{"compound": "wurtzite CdS", "space_group": "P63mc", "method": "HSEsol", "magnetic moment per formula unit [μB]": 0.00}
{"compound": "monoclinic Bi2 Mo3 Te3", "space_group": "C2/m", "method": "r2SCAN+rVV10", "magnetic moment per formula unit [μB]": 0.00}
{"compound": "orthorhombic Cd2 In1 Li1 S4", "space_group": "Pmn21", "method": "r2SCAN meta-GGA", "total spin moment [μB/formula unit]": 0.00}
{"compound": "tetragonal Li1 Ni3", "space_group": "I4/mmm", "method": "DFT-LDA", "remark": "another spin order may be lower", "net moment [μB/formula unit]": 1.30}
{"compound": "monoclinic K1 Na1 O7 S2", "space_group": "C2", "method": "HSE06 hybrid DFT", "magnetic moment [μB/formula unit]": 0.00}
{"compound": "tetragonal Ag4 Rh3", "space_group": "I4/mmm", "method": "DFT (PBEsol)", "net magnetisation [μB per formula unit]": 0.36}
{"compound": "cubic Ir1 Mo1 Ti2", "space_group": "Fm-3m", "method": "r2SCAN meta-GGA", "net magnetic moment [μB per formula unit]": 0.00}
{"compound": "rhombohedral As1 Mo1 Na1", "space_group": "R-3", "method": "r2SCAN+rVV10", "total spin moment [μB/formula unit]": 0.00}